{"formula": "monoclinic SnEuF7", "sg": "P2_1", "xc": "r2SCAN and HSE06", "second-order elastic constant C46 [GPa]": 2.9}